{"formula": "Mg2NiAg", "sg": "P4/mmm", "case": "(110) surface, 10.8 Å film", "xc": "mBEEF", "work function [eV]": 4.07}
{"formula": "tetragonal Ta3Nb2Fe2", "sg": "I4/mmm, no. 139", "xc": "r²SCAN+SOC", "orbital moments (spins along c, Fe) [μB]": 0.054, "orbital moments (spins along a, Fe) [μB]": 0.042}
{"formula": "orthorhombic PdUSe3", "sg": "Pnma, no. 62", "xc": "DFT (r2SCAN)", "resistivity times mean free path along worst axis [×10⁻¹⁶ Ω m²]": 956, "spin polarisation of current [%]": 22}
{"formula": "trigonal SbTeCl", "sg": "P3m1, no. 156", "xc": "r²SCAN+SOC", "valence spin splitting [meV]": 89, "valence spin splitting coefficient α [eV Å]": 1.1, "conduction spin splitting [meV]": 0.00}
{"formula": "monoclinic Li2HoBiS4", "sg": "P2/m, no. 10", "xc": "hybrid DFT (HSE06)", "remark": "4f levels left out", "calculated least direct gap [eV]": 3.01}
{"formula": "tetragonal MgRh4CoGa2", "sg": "P4/mmm, no. 123", "case": "+2.4% [001]/[110] shear strain", "xc": "PBEsol+DMFT", "largest lasting moment of a d shell in the paramagnet [μB]": 1.962, "largest instantaneous moment of a d shell [μB]": 2.083}
{"formula": "orthorhombic BaSm2NiO5", "sg": "Immm, no. 71", "case": "evaluated at temperature T = 300 K", "xc": "r²SCAN+U", "median free path (heat carriers) [nm]": 6.8, "median speed (heat carriers) [km/s]": 2.4, "median lifetime (heat carriers) [ps]": 3.0}
{"formula": "amorphous As13Se56Te31", "xc": "r²SCAN+rVV10", "remark": "a learned potential made the glass", "mean Born charge (As) [e]": 1.81, "mean Born charge (Se) [e]": -0.85, "mean Born charge (Te) [e]": 0.78}
{"formula": "tetragonal CdSb2", "sg": "P4_32_12, no. 96", "xc": "hybrid DFT (HSE06)", "calculated band gap [eV]": 1.20}
{"formula": "tetragonal La6AgAu", "sg": "I4/mmm, no. 139", "xc": "DFT (r2SCAN)", "states at the Fermi level [per eV per atom]": 0.92}
{"formula": "LaMgN3", "sg": "P-1", "xc": "DFT (r2SCAN)", "wavelength (dip in reflectance) [nm]": 600, "reflectance (dip in reflectance) [%]": 14}
{"formula": "monoclinic La2NI3", "sg": "C2/m, no. 12", "case": "evaluated at temperature T = 300 K", "xc": "r²SCAN+rVV10", "frequency below which heat is carried (50%) [cm-1]": 35, "frequency below which heat is carried (90%) [cm-1]": 103}
{"formula": "monoclinic TaOI3", "sg": "C2/m, no. 12", "xc": "HSE06+D3(BJ)", "calculated band gap [eV]": 1.78}
{"formula": "MgRuF6", "sg": "P-31c", "xc": "DFT (r2SCAN)", "electron density of states mass [m_e]": 12, "effective density of conduction states at 300 K [per cm³]": 1e+21, "distance to the next conduction band of its spin [eV]": 0.02, "hole mass [m_e]": 23, "hole density of states mass [m_e]": 22, "effective density of valence states at 300 K [per cm³]": 2.6e+21}
{"formula": "monoclinic Ce2NiSe4", "sg": "P2_1/m, no. 11", "xc": "DFT (r2SCAN)", "field gradient Vzz (Ni) [×10²¹ V/m²]": -6.26, "field gradient's asymmetry (Ni)": 0.62, "quadrupole coupling size (Ni) [MHz]": 24.5, "highest NQR line (Ni) [MHz]": 13.0}
{"formula": "YCo4Ga", "sg": "F-43m", "case": "-3% uniaxial strain along [001]", "xc": "AM05", "calculated band gap [eV]": 0.00}